DFT results

rhombohedral Mn$_{2}$Co$_{4}$AlGe in R$\bar{3}$m by DFT-r2SCAN (remark: metallic, and in good metals electrons carry most of the heat) => B/G 1.76, speed of longitudinal sound waves 6.65 km s⁻¹, shear wave velocity 3.78 km s⁻¹, average sound speed v$_{avg}$ 4.20 km s⁻¹, Debye temperature (Θ$_{D}$) 556 K, κ$_{ph}$,min 1.6 W m⁻¹ K⁻¹
tetragonal LaOCl(001)/cubic InP(110) heterointerface, coincidence cell 2 by r2SCAN+rVV10 with HSE06 band edges => VBO (film − the substrate) -2.57 eV, CBO (film − the substrate) 1.65 eV
monoclinic Ba$_{2}$MgAs$_{2}$ in P2$_{1}$/c by r2SCAN+rVV10 => energy above the convex hull 0.0 meV atom⁻¹, cohesive energy E$_{c}$ 3.75 eV atom⁻¹, crystal density 4.70 g/cm^3
monoclinic Sr$_{2}$CrSbO$_{6}$ in P2$_{1}$/c by r2SCAN+U => zz component of the Sr electric-field-gradient tensor in its principal axis system -3.41 ×10²¹ V/m², η$_{Q}$(Sr) 0.04, absolute value of the nuclear quadrupole coupling constant of strontium 25.2 MHz, frequency of the uppermost Sr NQR line 4.20 MHz, zz component of the Cr electric-field-gradient tensor in its principal axis system 0.21 ×10²¹ V/m², η$_{Q}$(Cr) 0.17
trigonal Ti$_{9}$C$_{2}$O$_{4}$ in P$\bar{3}$c1 by DFT-r2SCAN => avg. Bader charge (Ti) 1.15 e, avg. Bader charge (C) -2.23 e, avg. Bader charge (O) -1.48 e
InNbO3 in Fd-3m by DFT-r2SCAN => cell volume per atom 14.8 Å^3/atom
alpha-niobium subcarbide in Pnma by DFT-r2SCAN => maximum phonon frequency 671 1/cm, average phonon frequency ⟨ω⟩ 338 1/cm, Θ$_{D}$ from the first moment of the phonon DOS 648 K, maximum phonon gap 260 1/cm, vibrational energy at 0 K 62.8 meV atom⁻¹, heat capacity per unit mass at constant volume and 298 K 0.296 J/g·K [measured: NbC0.5 (alloy, rhombic): Debye temperature 662 K (calorimetric)]
triclinic Sb$_{2}$SeTe$_{2}$ in P$\bar{1}$, neutral antimony monovacancy (next to 1 Se and 5 Te), 30-atom cell, μ$_{i}$ = μ$_{i}$(pure element) by rev-vdW-DF2 (remark: doubtful: it includes the strain energy of another functional's geometry) => E$_{f}$ 1.44 eV
MgNiRuGe in F-43m, 99Ru Mössbauer spectrum by DFT-r2SCAN => Ru isomer shift relative to Ru metal -0.56 mm/s, electric quadrupole interaction parameter eQV_zz for ruthenium 0.00 mm/s
tetragonal SmScSi in I4/mmm by DFT-r2SCAN => heat of formation -0.72 eV atom⁻¹
trigonal AmSiBO$_{5}$ in P3$_{1}$ by DFT-r2SCAN => net magnetization 0.79 T
Y2CuGe4O12 in P-1 by r2SCAN+U => avg. Bader charge (Y) 2.31 e, avg. Bader charge (Cu) 1.29 e, avg. Bader charge (Ge) 2.49 e, avg. Bader charge (O) -1.32 e
In3SiF7 in Cm, holes by r2SCAN+SOC => absolute Seebeck coefficient S(T = 900 K) at doping level N = 1e+18 cm⁻³ 736 μV/K, absolute Seebeck coefficient S(T = 900 K) at doping level N = 1e+19 cm⁻³ 538 μV/K, absolute Seebeck coefficient S(T = 900 K) at doping level N = 1e+20 cm⁻³ 339 μV/K, absolute Seebeck coefficient S(T = 900 K) at doping level N = 1e+21 cm⁻³ 142 μV/K
rhombohedral Tl$_{3}$USb$_{3}$S$_{8}$ in R$\bar{3}$m by r2SCAN+rVV10 => electron density-of-states effective mass 0.22 m_0, 300 K effective density of conduction-band states N$_{C}$ 2.6e+18 cm^-3, separation between the lowest conduction band and the next one of the same spin 0.35 eV, effective mass of a hole (m*$_{h}$) 19 m_0, density of states effective mass of holes 11 m_0, valence band effective density of states N$_{v}$ at 300 K 9e+20 cm^-3
monoclinic KSnI$_{2}$Br in P2$_{1}$/m by r2SCAN+rVV10 => average atomic basin volume of potassium from Bader analysis 23.3 Å³, average atomic basin volume of tin from Bader analysis 25.7 Å³, average atomic basin volume of iodine from Bader analysis 52.9 Å³, average atomic basin volume of bromine from Bader analysis 43.1 Å³
Ba3In2O6 in I4/mmm by r2SCAN+SOC => spin-orbit-induced spin splitting in the valence band 0.00 meV, valence-band spin-splitting coefficient α 0.00 eV Å, CB spin splitting 0.00 meV, CB spin-splitting coefficient α 0.00 eV Å